| Formula | Symmetry | Method | Result |
|---|---|---|---|
| beta-AgI | P63mc | PW91 | volume of the unit cell (4 atoms) 143.8 Å³; volume per atom 35.95 Å³ |
| CaO2PbS2Zn2 | P3m1 | vdW-DF3-opt2 | unit cell volume (Z = 1) 145.7 Å³ |
| Pd2In3 | P-3m1 | TM | cell volume V 98.23 Å³; number of formula units Z 1 |
| TiMo2Si6 | C222 | PET-MAD-S 1.6 (machine-learned potential) | unit cell volume 240.9 Å³; number of atoms in the cell 18 |
| ordered Y2Au3Si0.5Ge0.5 | Fmm2 | PET-OMat-S (machine-learned potential) | cell volume (48 atoms) 1018 Å³; volume per atom 21.21 Å³ |
| α-Ti | P63/mmc | r2SCAN | volume of the unit cell 34.62 Å³; number of atoms in the cell 2; volume per atom 17.31 Å³ |
| MoSSe | Cm | PET-OMat-S+D3(BJ) (machine-learned potential) | conventional cell volume 223.4 Å³; number of atoms in the cell 12 |
| ordered AlP0.25As0.25Sb0.5 | P-4m2 | r²SCAN0 | volume of the conventional unit cell (8 atoms) 199.6 Å³ |
| F3LiMoNa2O3 | R3 | HSE06 | unit-cell volume (hexagonal axes, 30 atoms) 374.2 Å³ |
| Pb3SSe3Sn | I4mm | r2SCAN | cell volume V (16 atoms) 456.1 Å³; volume per atom 28.50 Å³ |
| Al6MoNb | Cmmm | MACE-MPA-0 (machine-learned potential) | volume of the conventional unit cell (Z = 2) 241.5 Å³ |
| Ag2CdO4 | P2/c | r2SCAN | unit-cell volume (14 atoms) 198.2 Å³ |
| KNi4O8 | R-3m | r²SCAN+U+rVV10 | cell volume V (hexagonal axes, Z = 3) 519.1 Å³; volume per atom 13.31 Å³ |
| La3Si2Zn | Pnma | r²SCAN+rVV10 | volume of the unit cell (24 atoms) 628.6 Å³ |
| fcc Ar | Fm-3m | PET-OMAD-S+D3(BJ) (machine-learned potential) | cell volume V (4 atoms) 154.4 Å³; volume per atom 38.59 Å³ |
| CsCl-type AuCs | - | r2SCAN | unit cell volume 78.04 Å³; number of formula units Z 1 |
| Ag2MnSb2Se6 | C2/m | HSE06 | unit-cell volume 529.4 Å³; number of formula units Z 2 |
| C3Hf4N | Pm-3m | MS2 | unit cell volume 96.29 Å³; number of formula units Z 1; volume per atom 12.04 Å³ |
| Mg3Ag5 | P-4m2 | LDA | cell volume V 133.0 Å³; number of atoms in the cell 8; volume per atom 16.63 Å³ |
| Sr3InO | Pm-3m | r²SCAN+rVV10 | cell volume V 138.8 Å³; number of formula units Z 1; volume per atom 27.76 Å³ |
| Cl6NS2Sb | Immm | HSE06+D3 | unit cell volume (20 atoms) 547.3 Å³ |
| BaMgO2 | P4/nmm | MACE-MPA-0+D3(BJ) (machine-learned potential) | volume of the conventional unit cell 122.7 Å³; number of atoms in the cell 8; volume per atom 15.34 Å³ |
| Ge4Pd2Sr3 | C2/m | PBEsol | cell volume 431.8 Å³; number of formula units Z 2 |
| LiO8Tl5 | F-43m | HSE06 | volume of the conventional unit cell 822.6 Å³; number of formula units Z 4 |
| C6H8N2O2S2 | P21/c | r²SCAN+rVV10 | cell volume 791.2 Å³; number of formula units Z 4 |
| ordered Sc0.5Al0.5N | R-3m | SevenNet-0 (machine-learned potential) | unit cell volume (hexagonal axes) 241.0 Å³; number of atoms in the cell 24 |
| B4FeMn | Cmmm | r2SCAN | conventional cell volume 198.7 Å³; number of formula units Z 4 |
| ClI | P21/c | PBEsol | unit cell volume 573.4 Å³; number of formula units Z 8 |
| La3BN | Cmcm | PBEsol | conventional cell volume (20 atoms) 426.8 Å³ |
| ScAl3N4 | Cm | r2SCAN | cell volume V 181.3 Å³; number of formula units Z 2 |
| antifluorite Mg2Pb | - | r2SCAN | conventional cell volume 317.7 Å³; number of formula units Z 4 |
| InSb | P4/nmm | BEEF-vdW | unit cell volume (4 atoms) 122.6 Å³ |